DFT-r2SCAN predicts that hexagonal Mn5Ge3B (P6_3/mcm) has a log moment slope with log volume of 0.84 and a hydrostatic bulk modulus of 136 GPa. DFT-r2SCAN predicts that tetragonal Sc2MnInC (P4/mmm) has a log moment slope with log volume of 0.71 and a hydrostatic bulk modulus of 102 GPa. DFT-r2SCAN predicts that rhombohedral Sc2CoRu3 (R-3m) has a log moment slope with log volume of 2.02 and a hydrostatic bulk modulus of 182 GPa. DFT-r2SCAN gives Sm3Mn4Sn4 (Immm) (remark: 4f moments left out) a log moment slope with log volume of 0.42 and a hydrostatic bulk modulus of 71.7 GPa. DFT-r2SCAN gives tetragonal HfTiIn2 (P4/mmm) a log moment slope with log volume of 2.89 and a hydrostatic bulk modulus of 98.1 GPa. DFT-r2SCAN predicts that HfCo6Al5 (Cmmm) has a log moment slope with log volume of 2.61 and a hydrostatic bulk modulus of 171 GPa. DFT-r2SCAN predicts that orthorhombic Ti6ZnAl5 (Cmmm) has a log moment slope with log volume of 2.69 and a hydrostatic bulk modulus of 114 GPa. DFT-r2SCAN predicts that Lu7Ni2Te2 (Imm2) has a log moment slope with log volume of 9.62 and a hydrostatic bulk modulus of 68.6 GPa. r2SCAN+U gives orthorhombic BiCr2TiO8 (Cmmm) a log moment slope with log volume of 0.58 and a hydrostatic bulk modulus of 205 GPa. DFT-r2SCAN gives trigonal V4Fe3Ru2 (P-3m1) a log moment slope with log volume of 2.47 and a hydrostatic bulk modulus of 198 GPa. r2SCAN+U predicts that YBiNi2O6 (R3) has a log moment slope with log volume of 0.11 and a hydrostatic bulk modulus of 146 GPa. DFT-r2SCAN gives monoclinic Fe2Ni3Pd2 (C2/m) a log moment slope with log volume of 0.46 and a hydrostatic bulk modulus of 187 GPa. DFT-r2SCAN gives monoclinic Y6ScAl2 (C2/m) a log moment slope with log volume of -0.23 and a hydrostatic bulk modulus of 49.2 GPa. DFT-r2SCAN gives tetragonal Hf4FeCo3 (I4/mmm) a log moment slope with log volume of 1.82 and a hydrostatic bulk modulus of 155 GPa. DFT-r2SCAN gives hexagonal Ta3MoS6 (P6_322) a log moment slope with log volume of 1.40 and a hydrostatic bulk modulus of 117 GPa. r2SCAN+rVV10 predicts that rhombohedral K4LiCe3Se8 (R-3m) has a log moment slope with log volume of 0.61 and a hydrostatic bulk modulus of 35.4 GPa.